| formula | symmetry | case | theory | remark | surface energy [J/m2] | observed |
|---|---|---|---|---|---|---|
| Ga | Fm-3m, #225 | (110)-oriented surface | DFT (PBEsol) | - | 0.62 | Ga (Cmce): mean surface energy 0.767 J/m² (283 to 293 K) |
| La<sub>2</sub>Rh<sub>2</sub>Au | Cmmm, #65 | (110)-oriented surface, film thickness 7.6 Å | MACE-MPA-0 (machine-learned potential) | - | 1.01 | - |
| SrRh2O6 | P-31m | (10-11) surface, ending in 2 O over Rh | r2SCAN meta-GGA | - | 0.79 | - |
| C15 LaIr<sub>2</sub> | - | (110)-oriented surface, terminated by half a layer of Ir over LaIr | r2SCAN meta-GGA | - | 1.85 | - |
| RhNbO<sub>4</sub> | P2/c, #13 | (001)-oriented surface, film thickness 5.1 Å | r2SCAN meta-GGA | - | 1.44 | - |
| V<sub>2</sub>S<sub>3</sub> | P-1, #2 | (010)-oriented surface, terminated by half a layer of VS<sub>2</sub> over half a layer of VS<sub>2</sub> and V<sub>2</sub>S<sub>2</sub> | r2SCAN meta-GGA | - | 0.76 | - |
| NiBeSi | Pnma, #62 | (001)-oriented surface, spin-paired calculation | DFT (PBEsol) | - | 1.70 | - |
| MgCdSi<sub>2</sub>As<sub>4</sub> | I-4, #82 | (102)-oriented surface | r2SCAN+rVV10 | - | 0.84 | - |
| Sc<sub>3</sub>MgCu<sub>4</sub> | Im-3m, #229 | (211)-oriented surface | r2SCAN meta-GGA | - | 1.47 | - |
| SrAl2O4 | P63 | (0001) surface | r2SCAN meta-GGA | - | 1.38 | - |
| Mg<sub>3</sub>Pd<sub>3</sub>Au<sub>2</sub> | Pbam, #55 | (031)-oriented surface | r2SCAN meta-GGA | - | 1.25 | - |
| MoSi<sub>2</sub> | Pnma, #62 | (001)-oriented surface, film thickness 12.5 Å | DFT-LDA | doubtful: it includes the strain energy of another functional's geometry | 3.02 | - |
| Be<sub>2</sub>Sn<sub>3</sub>Se<sub>3</sub>S<sub>3</sub>Cl<sub>4</sub> | P2/m, #10 | (10-3)-oriented surface | r2SCAN meta-GGA | - | 0.11 | - |
| Ba<sub>2</sub>Sb<sub>3</sub> | P2<sub>1</sub>/c, #14 | (10-1)-oriented surface | r2SCAN+rVV10 | perhaps lowered by a distortion | 0.59 | - |
| Zr<sub>2</sub>Te | P6<sub>3</sub>/mmc, #194 | (10-10)-oriented surface | r2SCAN meta-GGA | - | 1.22 | - |
| Hf4TcZn3 | P4/mmm | (104) surface | r2SCAN meta-GGA | - | 2.10 | - |
| MgAl<sub>2</sub>O<sub>4</sub> | I-4, #82 | (211)-oriented surface | r2SCAN meta-GGA | - | 1.62 | MgAl2O4 (spinel, Fd-3m): mean surface energy 1.8 J/m² (surface enthalpy, average over faces, derived indirectly, oxide melt solution calorimetry) |
| Ta<sub>8</sub>Sn | I4/mmm, #139 | (100)-oriented surface, film thickness 19.6 Å | r2SCAN+SOC | doubtful: it includes the strain energy of another functional's geometry | 3.11 | - |
| RbNaPbO3 | Cmcm | (101) surface | r2SCAN+rVV10 | - | 0.69 | - |
| ThAu<sub>2</sub>Si<sub>2</sub> | I4/mmm, #139 | (103)-oriented surface, terminated by Au over Si | r2SCAN meta-GGA | - | 0.82 | - |
| BiGaO<sub>3</sub> | R3m, #160 | (12-32)-oriented surface | r2SCAN meta-GGA | - | 1.03 | - |
| Be19N12S | P63/mmc | (0001) surface | r2SCAN meta-GGA | may be polar | 1.75 | - |
| BaRh2Sb | R-3m | (11-20) surface, 6.7 Å film | DFT (PBEsol) | - | 1.08 | - |
| wurtzite ZnSe | P63mc | (10-10) surface | r2SCAN meta-GGA | - | 0.38 | ZnSe (F-43m): surface energy 0.6 J/m² ((110) face, fracture energy, fracture experiments) |
| MgHgZn2Se4 | I-4 | (110) surface | r2SCAN meta-GGA | - | 0.45 | - |
| MgB<sub>2</sub>C<sub>2</sub> | Cmce, #64 | (112)-oriented surface | r2SCAN meta-GGA | - | 1.87 | - |
| ZnSc2S4 | Fd-3m | (110) surface, ending in half a plane of ScS2 over ZnScS2 | r2SCAN meta-GGA | - | 0.95 | - |
| Cs<sub>2</sub>LaF<sub>5</sub> | Cmcm, #63 | (101)-oriented surface | r2SCAN meta-GGA | - | 0.26 | - |
| NiPt<sub>3</sub>B<sub>2</sub> | C2/m, #12 | (20-1)-oriented surface, terminated by Pt over PtB | r2SCAN meta-GGA | - | 1.45 | - |
| Ti<sub>4</sub>IrRh | P4/mmm, #123 | (101)-oriented surface, film thickness 5.8 Å | HSE06 hybrid DFT | doubtful: it includes the strain energy of another functional's geometry | 2.59 | - |
| Au5Al | P-62m | (10-10) surface, 12.9 Å film | HSE12s | doubtful: it includes the strain energy of another functional's geometry | 0.95 | - |
| CaIn<sub>2</sub>SnN<sub>4</sub> | Pmn2<sub>1</sub>, #31 | (110)-oriented surface | r2SCAN+rVV10 | - | 1.42 | - |